Compound  Space group  System  Functional  Remark  Result  measured
CoRh₂Ga₈  C2/m, No. 12  -  r2SCAN  -  plasma frequency 4.42 eV; rms Fermi velocity 5.68 ×10⁵ m/s; resistivity times mean free path 15.1 ×10⁻¹⁶ Ω m²; lowest plasma frequency 3.46 eV; highest plasma frequency 5.47 eV; resistivity times mean free path along best axis 10.2 ×10⁻¹⁶ Ω m²  -
NpCoC₂  Amm2, No. 38  -  r2SCAN  -  electrons per atom (filled shells, Np 6d) 2.2; band centre from the Fermi level (filled shells, Np 6d) -3.99 eV; electrons per atom (filled shells, Np 5f) 4.1; band centre from the Fermi level (filled shells, Np 5f) -0.77 eV; electrons per atom (filled shells, Co 3d) 7.7; band centre from the Fermi level (filled shells, Co 3d) -1.97 eV  -
crystalline Ta₃TiC₄/amorphous HfO₂  -  -  r2SCAN  a learned potential made the glass  work function of the parted electrode 3.452 eV; unrelaxed work of separation 1.777 J/m²  -
AgCoCrF₆  P3̄1c, No. 163  -  HSE06  -  theoretical least direct gap 4.80 eV  -
BeO  F-43m  -  r2SCAN  without LO-TO splitting  highest zone-center phonon 701 cm⁻¹  BeO (bromellite, P63mc): highest zone-centre phonon = 1097 cm⁻¹ (Raman)
YNi2P2  P4/nmm  -  r2SCAN  -  elastic constant (C11) 231 GPa; elastic constant (C12) 106 GPa; elastic constant (C13) 115 GPa; elastic constant (C33) 254 GPa; elastic constant (C44) 89.7 GPa; elastic constant (C66) 55.7 GPa  -
Ag₃SiF₇  Cm, No. 8  -  r2SCAN  signs depend on the cell's orientation  ions' part of the Pockels coefficient (r31) 2.54 pm/V; ions' part of the Pockels coefficient (r11) 0.98 pm/V; ions' part of the Pockels coefficient (r21) -0.81 pm/V; ions' part of the Pockels coefficient (r23) 0.91 pm/V; ions' part of the Pockels coefficient (r51) -0.84 pm/V; ions' part of the Pockels coefficient (r53) -0.73 pm/V  -
SrV₂O₆  C2/m, No. 12  (110) face, 13.4 Å thick layer  WC  -  surface electron affinity 4.15 eV  -